DFT results

## InGa3Al3As7 (R3m)
LDA results
unit cell volume (hexagonal axes): 966.1 Å³
number of formula units Z: 3

## Sr4CaCdP2Bi2 (P4/mmm)
GGA-PBEsol results
unit cell volume (Z = 1): 334.0 Å³
volume per atom: 33.40 Å³

## NaCl-type uranium monobismuthide
LDA results
unit cell volume: 236.8 Å³
number of atoms in the cell: 8

## CdSiN2 (R3m)
PET-OMat-S+D3(BJ) (machine-learned potential) results
unit cell volume (hexagonal axes): 146.1 Å³
number of atoms in the cell: 12

## Mn3Co4Ge (R-3m)
r²SCAN results
unit cell volume (hexagonal axes, 24 atoms): 275.5 Å³
volume per atom: 11.48 Å³

## PbVO3Cl (Pnma)
HSEsol results
unit cell volume: 376.8 Å³
number of formula units Z: 4

## MgScSbO5 (Cc)
r2SCAN+rVV10 results
unit cell volume: 371.8 Å³
number of atoms in the cell: 32
volume per atom: 11.62 Å³

## Zn5O2(PO4)2 (P2_1/c)
r²SCAN results
unit cell volume (34 atoms): 382.8 Å³

## monoclinic hafnium dioxide (P2_1/c)
LDA results
unit cell volume: 133.4 Å³
number of formula units Z: 4
volume per atom: 11.12 Å³

## Fe5TiO9 (P3c1)
r²SCAN results
unit cell volume: 302.7 Å³
number of formula units Z: 2

## Ag3AsS4 (Pmn21)
r2SCAN+rVV10 results
unit cell volume: 348.6 Å³
number of formula units Z: 2
volume per atom: 21.79 Å³

## PbHfO2S (P4/mmm)
PET-OMat-S (machine-learned potential) results
unit cell volume (Z = 1): 88.38 Å³
volume per atom: 17.68 Å³

## bismuth oxysulfide (Pnnm)
PET-OMAD-S+D3(BJ) (machine-learned potential) results
remark: doubtful
unit cell volume (Z = 2): 168.0 Å³

## 3C-SiC (F-43m)
r2SCAN+rVV10 results
unit cell volume: 82.48 Å³
number of atoms in the cell: 8
volume per atom: 10.31 Å³

## Co2NiAl (I4/mmm)
GGA-PBE results
unit cell volume: 91.43 Å³
number of formula units Z: 2

## ZrSb (Cmcm)
r²SCAN results
unit cell volume: 571.2 Å³
number of atoms in the cell: 24

## Al6NP3As2 (Pm)
r²SCAN results
unit cell volume (12 atoms): 230.3 Å³

## LaHgHfP3 (P2_1/m)
GGA-PBEsol results
unit cell volume: 247.3 Å³
number of atoms in the cell: 12

## BaSrLaO3 (C2/c)
r²SCAN results
unit cell volume: 439.5 Å³
number of formula units Z: 4

## K3RbAu2P2 (Pm)
SevenNet-l3i5 (machine-learned potential) results
unit cell volume: 240.8 Å³
number of formula units Z: 1

## chalcopyrite CuTlSe2
LDA results
unit cell volume: 401.1 Å³
number of formula units Z: 4

## CaAsI (P2_1/m)
r2SCAN+rVV10 results
unit cell volume: 173.5 Å³
number of atoms in the cell: 6

## RbCuO (Cmcm)
HSE results
unit cell volume (Z = 4): 291.7 Å³
volume per atom: 24.31 Å³

## Fe2RuBr8 (C2/m)
r2SCAN+U+rVV10 results
unit cell volume (22 atoms): 626.6 Å³
volume per atom: 28.48 Å³